Computed values

tungsten molybdenum tantalum selenide WMo2TaSe8 (P3m1, no. 156) by rVV10 → volume of the conventional unit cell 260.9 Å³, number of formula units Z 1, volume per atom 21.74 Å³
Mg-Ga compound Mg3Ga (Pm-3m, no. 221) by DFT (PBEsol) → volume of the conventional unit cell (4 atoms) 80.18 Å³
cesium cadmium antimonide CsCdSb (P6_3/mmc, no. 194) by DFT (PBEsol) → volume of the conventional unit cell 234.7 Å³, number of atoms in the cell 6
SbSiTe3 (R-3, no. 148) by rev-vdW-DF2 → volume of the conventional unit cell (hexagonal axes) 966.0 Å³, number of atoms in the cell 30
ordered Cd0.5Zn0.5Se0.5Te0.5 (Pmm2, no. 25) by SevenNet-l3i5 (machine-learned potential) → volume of the conventional unit cell 118.3 Å³, number of atoms in the cell 4
ZnMg5S2Te4 (P3m1, no. 156) by PET-MAD-S 1.6 (machine-learned potential) → volume of the conventional unit cell 346.8 Å³, number of atoms in the cell 12
Hg3TeI4 (I-4m2, no. 119) by r2SCAN+rVV10 → volume of the conventional unit cell (Z = 2) 630.1 Å³
double perovskite UMgBa2O6 by r2SCAN meta-GGA → volume of the conventional unit cell 590.8 Å³, number of formula units Z 4
tungsten titanium zirconium nitride WTi5ZrN7 (R3m, no. 160) by SevenNet-l3i5 (machine-learned potential) → volume of the conventional unit cell (hexagonal axes) 423.1 Å³, number of formula units Z 3
Cr-Rh-Ir compound CrRh2Ir (Ama2, no. 40) by r2SCAN meta-GGA → volume of the conventional unit cell 217.1 Å³, number of formula units Z 4
CuAl (Pmmn) by DFT-LDA → volume of the conventional unit cell (4 atoms) 51.14 Å³
Nb-W compound Nb3W5 (Im-3m, no. 229) by r2SCAN meta-GGA → volume of the conventional unit cell 264.8 Å³, number of formula units Z 2
Zn3PbTeSe3 (Pm, no. 6) by BEEF-vdW → volume of the conventional unit cell 230.2 Å³, number of atoms in the cell 8
BiTeSe3 (P2_1/m, no. 11) by BEEF-vdW → volume of the conventional unit cell 337.0 Å³, number of atoms in the cell 10, volume per atom 33.70 Å³
Zn2Mg6Se5STe2 (Fmm2, no. 42) by r2SCAN meta-GGA → volume of the conventional unit cell 1690 Å³, number of formula units Z 4
Y-Rh-Bi compound YRhBi (F-43m, no. 216) by r2SCAN meta-GGA → volume of the conventional unit cell (12 atoms) 291.5 Å³, volume per atom 24.29 Å³